Calculated properties

Task: estimate the DFT-HSE06 result for a calcium dopant on an yttrium site complexed with a zirconium dopant on an yttrium site in cubic yttrium oxide (remark: the host may rearrange around Ca_Y(+1)).
Answer: binding energy Eb (positive means attraction) for Fermi level at the host's own trapped hole's level -0.08 eV

Task: estimate the DFT-r2SCAN result for YNi₆Ga₆ (Immm).
Answer: shear modulus 73.7 GPa, E 190 GPa, Poisson ratio 0.29, density ρ 8.19 g/cm3, bulk modulus −V(∂P/∂V) 149 GPa and elastic anisotropy index Aᵁ 0.21

Q: What does DFT-r2SCAN give for BaSbF7 (P-1)?
A: The shear modulus is 16.5 GPa, the E is 42.0 GPa, the Poisson ratio is 0.27, the density ρ is 4.88 g/cm3, the bulk modulus −V(∂P/∂V) is 29.9 GPa and the elastic anisotropy index Aᵁ is 0.62.

Q: What does DFT-r2SCAN give for La₃MgAl₂O₉ (P-3m1)?
A: The reflectivity at 450 nm is 10 %, the reflectivity at 550 nm is 8 %, the reflectivity at 633 nm is 6 % and the reflectivity at 650 nm is 5 %.

Task: estimate the HSE06 + SOC result for electrons in Sr3Ga2N4 (C2/c).
Answer: thermoelectric power (TEP) at 900 K with doping of 1e+18 per cubic centimetre -465 uV/K, thermoelectric power (TEP) at 900 K with doping of 1e+19 per cubic centimetre -272 uV/K and thermoelectric power (TEP) at 900 K with doping of 1e+20 per cubic centimetre -113 uV/K

Task: estimate the DFT-HSE06 result for Zn₄SnSiO₈ (P3m1).
Answer: mean atomic volume 11.6 Å^3/atom

Task: estimate the r2SCAN0 result for LaZn₈Ti₇F₄₈ (R-3).
Answer: density ρ 3.69 g/cm3 and decomposition energy (negative if stable) 57 meV/atom

Task: estimate the r2SCAN+rVV10 result for TlPu₂Br₆ (P-31m).
Answer: mean atomic volume 37.6 Å^3/atom

Task: estimate the r2SCAN+rVV10 result for indium monosulfide (R3m).
Answer: vibrational free energy F_vib at T = 50 K 33 meV/atom, vibrational free energy F_vib at T = 100 K 28 meV/atom, vibrational free energy F_vib at T = 200 K 8 meV/atom, vibrational free energy F_vib at T = 298 K -23 meV/atom, vibrational free energy F_vib at T = 600 K -159 meV/atom and vibrational free energy F_vib at T = 1000 K -399 meV/atom

Task: estimate the r2SCAN with HSE06 band edges result for a chlorine dopant on a sulfur site in cobalt antimony sulfide (Pbca) (in the growth regime where the defect forms most readily) (remark: further charges may be stable).
Answer: charge-state +1 formation energy (EF at the VB maximum) 1.03 eV and charge-state 0 formation energy (EF at the VB maximum) 2.01 eV

Q: What does DFT-r2SCAN give for HfZr₂Ni₄Bi₂Sb₂ (I-42m)?
A: The main component Vzz of the EFG tensor at Hf is -1.40 ×10²¹ V/m², the Hf-site field-gradient asymmetry parameter is 0.00, the magnitude of e²qQ/h at the Hf site is 114 MHz, the maximum hafnium nuclear quadrupole resonance (NQR) frequency is 24.5 MHz, the main component Vzz of the EFG tensor at Zr is -2.49 ×10²¹ V/m² and the Zr-site field-gradient asymmetry parameter is 0.00.

Q: What does DFT-r2SCAN give for Pt₂Cu₃Au (P4/mmm)?
A: The unscreened free-carrier plasma energy ħω_p is 6.73 eV, the smallest principal value of unscreened ħω_p is 6.31 eV, the −ε′/ε″ (633 nm) is 0.65, the absorptance averaged over the solar spectrum in the opaque limit is 31 %, the fraction of daylight transmitted by a 10-nm-thick film is 28 % and the width of the hyperbolic frequency range is 0.00 eV.

Q: What does DFT-r2SCAN give for TcNiSi₂ (P2₁/m)?
A: The net magnetization is 0.00 μ_B/atom.

Task: estimate the r2SCAN+U result for cobalt chromate (Pnma).
Answer: electron effective mass mn* (density of states) 5.2 mₑ, effective density of states for electrons at room temperature 3e+20 cm⁻³, energy offset of the next same-spin conduction band 0.03 eV, hole mass 3.3 mₑ, effective hole mass for density of states calculations 4.7 mₑ and valence band effective density of states Nv at room temperature 2.5e+20 cm⁻³

Q: What does DFT-PBEsol give for BeCu₂Br₄ (I-42m)?
A: The conduction-band effective mass is 0.25 mₑ.

Task: estimate the the study of adsorption in HSE06 (starting from r2SCAN's structures) result for the (100) surface of TiV (P21/m).
Answer: ΔE_H* (HSE06) -1.20 eV, HSE06 adsorption energy of OH -2.281 eV and HSE06 adsorption energy of H relative to that of OH 1.08 eV